LiSrGaP$_2$ (C2/m, no. 12)
functional: r2SCAN meta-GGA
electron density of states mass: 1.0 m_e
effective density of conduction states at 300 K: 2.6e+19 per cm³
distance to the next conduction band: 0.53 eV
hole mass: 0.47 m_e
hole density of states mass: 1.6 m_e
effective density of valence states at 300 K: 4.9e+19 per cm³

Ti$_3$InN$_2$ (P6$_3$/mmc, no. 194)
functional: r2SCAN meta-GGA
volume: 12.7 Å³/atom

ordered Hf$_{0.5}$Zr$_{0.5}$STe (P$\bar{3}$m1, no. 164)
functional: r2SCAN+rVV10
remark: without LO-TO splitting
highest zone-center phonon: 315 cm-1

amorphous germanium-antimony-selenium (15 at.% Ge, 34 at.% Sb and 51 at.% Se)
functional: r2SCAN+rVV10
remark: a learned potential made the glass; this method failed its lab check; its conductivities tend to be low
Allen-Feldman thermal conductivity at 300 K: 0.156 W/(m K)
thermal diffusivity at 300 K: 0.118 mm²/s

Er$_2$Fe$_2$Si$_2$C (C2/m, no. 12)
functional: r2SCAN meta-GGA
states at the Fermi level: 0.34 per eV per atom

TiAgAuZn (F-43m)
functional: r2SCAN meta-GGA
mean Bader basin volume (Ti): 10.4 Å³
mean Bader basin volume (Ag): 18.3 Å³
mean Bader basin volume (Au): 22.7 Å³
mean Bader basin volume (Zn): 12.9 Å³

Th2C (R-3m)
functional: r2SCAN meta-GGA
density: 10.57 g/cm³
cohesive energy: 6.76 eV/atom

Sc$_2$Se$_3$(001) with a ZrRh$_3$(110) overlayer
functional: r2SCAN+rVV10
shortest distance across: 2.59 Å
interface dipole: -0.07 eV

stephanite (Ag$_5$SbS$_4$), electrons
functional: r2SCAN+SOC
remark: The undoped crystal's own electrons and holes change the coefficient by 10 μV/K or more up to 10¹⁸ per cm³ at 900 K, and the second set's often at heavier doping and lower temperature too. Those values hang on the gap, and on giving electrons and holes the same relaxation time. r2SCAN usually makes a gap too narrow. HSE06 gives these bands a gap of 1.54 eV
highest power factor over relaxation time (with a coefficient of at least 100 microvolt per K, 300 K): 2.3 ×10¹⁰ W/(m K² s)
highest power factor over relaxation time (with a coefficient of at least 100 microvolt per K, 600 K): 11 ×10¹⁰ W/(m K² s)
highest power factor over relaxation time (with a coefficient of at least 100 microvolt per K, 900 K): 24 ×10¹⁰ W/(m K² s)

CsSrP (P4/nmm, no. 129)
functional: r2SCAN+rVV10
hydrostatic bulk modulus: 21.6 GPa

Mn(N$_2$H$_4$)(SO$_4$) (Pccn, no. 56)
functional: r2SCAN meta-GGA
energy above hull: 117 meV/atom
cohesive energy: 4.00 eV/atom
density: 2.67 g/cm³

PdInSn (Ima2, no. 46)
functional: PET-OMat-S (machine-learned potential)
lowest optical phonon at the zone centre (negative if imaginary): 65.42 cm⁻¹

CaTiF$_6$ (Fm$\bar{3}$m, no. 225), -1% biaxial strain in the (001) plane
functional: HSE06 hybrid DFT
density: 2.420 g/cm³
mean distance to the nearest neighbour: 1.908 Å
shortest distance from F to its first shell of neighbours: 1.860 Å
longest distance from F to its first shell of neighbours: 1.868 Å
strain normal to the (001) plane: 0.164 %

amorphous Sn40Zn36In24 oxide
functional: r2SCAN+rVV10
remark: a learned potential made the glass
harmonic heat capacity (100 K): 0.178 J/(g K)
harmonic heat capacity (150 K): 0.259 J/(g K)
harmonic heat capacity (200 K): 0.321 J/(g K)
harmonic heat capacity (250 K): 0.366 J/(g K)
harmonic heat capacity (300 K): 0.399 J/(g K)
harmonic heat capacity (400 K): 0.440 J/(g K)

Ni$_3$Te$_2$ (P2$_1$/m, no. 11)
functional: r2SCAN+rVV10
shear modulus: 36 GPa
Young's modulus: 94 GPa

Pt$_5$SiP (P4/mmm, no. 123)
functional: DFT (PBEsol)
lowest optical phonon at the zone centre (negative if imaginary): -42.74 cm⁻¹

CdSe (P6$_3$/mmc, no. 194)
functional: r2SCAN+rVV10
bulk modulus: 56 GPa
observed: CdSe (wurtzite, P63mc): bulk modulus = 53.7 GPa

HfPdGa$_2$ (P4/mmm, no. 123)
functional: r2SCAN meta-GGA
permittivity at 633 nm (ε1): -1.7
permittivity at 633 nm (ε2): 18

YCo$_2$Si$_2$ (I4/mmm, no. 139)
functional: r2SCAN meta-GGA
shear modulus: 109 GPa
Poisson ratio: 0.22
density: 6.05 g/cm³
hydrostatic bulk modulus: 157 GPa
universal anisotropy index: 0.19
bulk over shear modulus: 1.44

Fm-3m Cu(111) on Fm-3m Tl2PtCl6(111)
functional: r2SCAN+rVV10 with HSE06 band edges
remark: this method failed a lab check: a barrier's change between two metals on one substrate
electron barrier: 0.676 eV
hole barrier: 1.88 eV

MoZn5 (Cmmm)
functional: r2SCAN meta-GGA
remark: without LO-TO splitting
highest zone-center phonon: 236 cm-1

GeTiO$_3$ (R$\bar{3}$, no. 148)
functional: DFT (PBEsol)
remark: doubtful
lattice thermal conductivity along the c axis at 300 K: 0.701 W/(m K)

N$_3$S$_4$O$_2$F (P2$_1$/c, no. 14)
functional: HSE06 hybrid DFT
theoretical least direct gap: 2.97 eV

Cs$_2$P$_3$(100) covered by rhombohedral GeTe(11$\bar{2}$0)
functional: r2SCAN+rVV10 with HSE06 band edges
valence offset (film less substrate): -0.0187 eV
conduction offset (film less substrate): -0.702 eV

Ra$_2$Eu(BO$_3$)$_2$ (C2/m, no. 12)
functional: HSE06 hybrid DFT
theoretical least direct gap: 1.73 eV

Mn(N$_2$H$_5$)Cl$_3$·2H$_2$O (P2$_1$/c, no. 14)
functional: r2SCAN+U+rVV10
magnetic moment: 0.00 μB/atom

ordered K$_2$Na$_{0.5}$Li$_{0.5}$BP$_2$ (Cm, no. 8)
functional: v2-sregTM
onset of strong absorption (10 per μm): 2.461 eV
reflectance at 589 nm: 23.68 %
refractive index at 589 nm: 2.895
extinction coefficient at 589 nm: 0.029
refractive index at 193 nm: 1.688
extinction coefficient at 193 nm: 1.369

AgCu2AsS4 (I-42m), Cu vacancy, in the growth that favours it most
functional: r2SCAN with HSE06 band edges
formation energy with Fermi level at valence band top (charge 0): 0.56 eV
formation energy with Fermi level at valence band top (charge -1): 0.60 eV

SrYCuSe$_3$ (Cmcm, no. 63)
functional: r2SCAN meta-GGA
distance to the next valence band: 0.00 eV

CuMgVO$_4$ (Cmcm, no. 63)
functional: r2SCAN meta-GGA
rms displacement at 298 K (V, a): 0.066 Å
rms displacement at 298 K (V, b): 0.066 Å
rms displacement at 298 K (V, c): 0.070 Å
rms displacement at 298 K (O, a): 0.087 Å
rms displacement at 298 K (O, b): 0.086 Å
rms displacement at 298 K (O, c): 0.083 Å

Sc$_6$AsS$_3$ (P2$_1$/m, no. 11)
functional: r2SCAN meta-GGA
mean Bader charge (Sc): 1.26 e
mean Bader charge (As): -2.08 e
mean Bader charge (S): -1.83 e

LiMgN (Pnma)
functional: a fit to the RPA's screening (on r2SCAN's bands)
inverse range of the screening: 1.28 Å⁻¹